Calculated properties

## amorphous Al2O3, interstitial Ti, mean over sites, Fermi level at the valence band's top, against ω-Ti
r2SCAN results
remark: the same calculation in HSE06 failed its lab check; a learned potential made the glass
defect formation energy E_f in the +3 charge state: -5.76 eV
defect formation energy E_f in the +2 charge state: -3.58 eV
defect formation energy E_f in the +1 charge state: -0.43 eV
defect formation energy E_f in the 0 charge state: 3.34 eV

## amorphous Si–N–O (40 at.% Si, 40 at.% N and 20 at.% O), O on the N site (ON), avg. over sites, EF = 0 at the VBM, O₂ and N₂ molecule references
HSE06 results
remark: this method failed its lab check in oxides; a learned potential made the glass; a lower structure may be missing
defect formation energy E_f in the +1 charge state: -3.64 eV
defect formation energy E_f in the 0 charge state: -0.65 eV

## MgS, Schottky pair, rock-salt
RPA+ on HSE06's orbitals results
remark: not checked against measurements
formation energy in the dilute limit (unbound, fully charged defects): 4.08 eV

## amorphous Te–O (33.3 at.% Te and 66.7 at.% O), S substitutional on O (SO), averaged over sites, EF = E_VBM, chemical potentials from orthorhombic S₈ and molecular O₂
r2SCAN results
remark: the same calculation in HSE06 failed its lab check; a learned potential made the glass
defect formation energy E_f in the +2 charge state: 0.30 eV
defect formation energy E_f in the +1 charge state: 1.69 eV
defect formation energy E_f in the 0 charge state: 2.16 eV
defect formation energy E_f in the -1 charge state: 4.78 eV

## amorphous Hf–O (33.3 at.% Hf and 66.7 at.% O), Cl substitutional on O (ClO), avg. over sites, EF = 0 at the VBM, Cl₂ and O₂ molecule references
r2SCAN results
remark: the same calculation in HSE06 failed its lab check; a learned potential made the glass
defect formation energy E_f in the +1 charge state: 0.60 eV
defect formation energy E_f in the 0 charge state: 4.53 eV
defect formation energy E_f in the -1 charge state: 8.34 eV

## amorphous Ta–O (28.6 at.% Ta and 71.4 at.% O), H interstitial (Hᵢ), site-averaged, EF at the VBM, chemical potential referenced to molecular H₂
r2SCAN results
remark: the same calculation in HSE06 failed its lab check; a learned potential made the glass
defect formation energy E_f in the +1 charge state: -2.90 eV
defect formation energy E_f in the 0 charge state: 0.87 eV
defect formation energy E_f in the -1 charge state: 3.74 eV

## amorphous HfAl2O5, Ge on Al's site, mean over sites, Fermi level at the valence band's top, against Ge and fcc Al
r2SCAN results
remark: the same calculation in HSE06 failed its lab check; a learned potential made the glass
defect formation energy E_f in the +1 charge state: 2.38 eV
defect formation energy E_f in the 0 charge state: 5.62 eV
defect formation energy E_f in the -1 charge state: 8.01 eV

## amorphous ZrO2, Cl on O's site, mean over sites, Fermi level at the valence band's top, against Cl2 molecules and O2 molecules
r2SCAN results
remark: the same calculation in HSE06 failed its lab check; a learned potential made the glass
defect formation energy E_f in the +1 charge state: -0.01 eV
defect formation energy E_f in the 0 charge state: 3.60 eV
defect formation energy E_f in the -1 charge state: 7.36 eV

## amorphous La–O (40 at.% La and 60 at.% O), Sr substitutional on La (SrLa), site-averaged, EF at VBM, μ from fcc Sr and dhcp La
r2SCAN results
remark: the same calculation in HSE06 failed its lab check; a learned potential made the glass
defect formation energy E_f in the 0 charge state: 3.66 eV
defect formation energy E_f in the -1 charge state: 3.76 eV

## amorphous Y2O3, Al on Y's site, mean over sites, Fermi level at the valence band's top, against fcc Al and hcp Y
r2SCAN results
remark: the same calculation in HSE06 failed its lab check; a learned potential made the glass
defect formation energy E_f in the +1 charge state: 1.36 eV
defect formation energy E_f in the 0 charge state: 1.56 eV
defect formation energy E_f in the -1 charge state: 5.54 eV

## amorphous Si–N–O (36.4 at.% Si, 18.2 at.% N and 45.5 at.% O), F substitutional on N (FN), avg. over sites, EF = 0 at the VBM, F₂ and N₂ molecule references
HSE06 results
remark: this method failed its lab check in oxides; a learned potential made the glass; HSE06 spreads holes too much in silica; a lower structure may be missing; the carrier often lies away from the defect
defect formation energy E_f in the +1 charge state: -1.38 eV
defect formation energy E_f in the -1 charge state: 4.15 eV

## amorphous W–O (25 at.% W and 75 at.% O), F substitutional on O (FO), avg. over sites, EF = 0 at the VBM, F₂ and O₂ molecule references
r2SCAN results
remark: the same calculation in HSE06 failed its lab check; a learned potential made the glass
defect formation energy E_f in the +1 charge state: -2.92 eV
defect formation energy E_f in the 0 charge state: -0.36 eV
defect formation energy E_f in the -1 charge state: 2.35 eV

## amorphous Si3N4, Yb on Si's site, mean over sites, Fermi level at the valence band's top, against fcc Yb and Si
r2SCAN results
remark: the same calculation in HSE06 failed its lab check in oxides; a learned potential made the glass
defect formation energy E_f in the 0 charge state: 1.14 eV
defect formation energy E_f in the -1 charge state: 1.51 eV
defect formation energy E_f in the -2 charge state: 4.12 eV

## amorphous Al–Si–O (25 at.% Al, 12.5 at.% Si and 62.5 at.% O), O vacancy (VO), site-averaged, EF at the VBM, chemical potential referenced to molecular O₂
r2SCAN results
remark: the same calculation in HSE06 failed its lab check; a learned potential made the glass
defect formation energy E_f in the +2 charge state: 0.53 eV
defect formation energy E_f in the +1 charge state: 3.75 eV
defect formation energy E_f in the 0 charge state: 5.58 eV
defect formation energy E_f in the -1 charge state: 10.09 eV
defect formation energy E_f in the -2 charge state: 14.51 eV

## amorphous La–Si–O (18.2 at.% La, 18.2 at.% Si and 63.6 at.% O), P substitutional on La (PLa), mean over sites, Fermi level at the valence band's top, against black P and double hcp La
r2SCAN results
remark: the same calculation in HSE06 failed its lab check; a learned potential made the glass
defect formation energy E_f in the +2 charge state: 0.94 eV
defect formation energy E_f in the +1 charge state: 4.33 eV
defect formation energy E_f in the 0 charge state: 5.63 eV
defect formation energy E_f in the -1 charge state: 9.47 eV

## amorphous HfSiO4, Sb on Si's site, mean over sites, Fermi level at the valence band's top, against rhombohedral Sb and Si
r2SCAN results
remark: the same calculation in HSE06 failed its lab check; a learned potential made the glass
defect formation energy E_f in the +1 charge state: 4.20 eV
defect formation energy E_f in the 0 charge state: 6.04 eV
defect formation energy E_f in the -1 charge state: 7.33 eV

## amorphous Sc–O (40 at.% Sc and 60 at.% O), O vacancy (VO), site-averaged, EF at the VBM, chemical potential referenced to molecular O₂
HSE06 results
remark: this method failed its lab check; a learned potential made the glass
defect formation energy E_f in the +2 charge state: -2.42 eV
defect formation energy E_f in the +1 charge state: 1.82 eV
defect formation energy E_f in the 0 charge state: 6.16 eV
defect formation energy E_f in the -1 charge state: 11.19 eV
defect formation energy E_f in the -2 charge state: 16.46 eV

## amorphous Si–O (33.3 at.% Si and 66.7 at.% O), H substitutional on O (HO), avg. over sites, EF = 0 at the VBM, H₂ and O₂ molecule references
HSE06 results
remark: this method failed its lab check; a learned potential made the glass; HSE06 spreads holes too much in silica
defect formation energy E_f in the +1 charge state: 1.73 eV
defect formation energy E_f in the 0 charge state: 6.34 eV
defect formation energy E_f in the -1 charge state: 11.69 eV

## amorphous In–Ga–Zn–O (14.3 at.% In, 14.3 at.% Ga, 14.3 at.% Zn and 57.1 at.% O), F substitutional on O (FO), avg. over sites, EF = 0 at the VBM, F₂ and O₂ molecule references
HSE06 results
remark: this method failed its lab check; a learned potential made the glass; only 2 of 6 sites gave a value; the carrier often lies away from the defect
defect formation energy E_f in the -1 charge state: 3.10 eV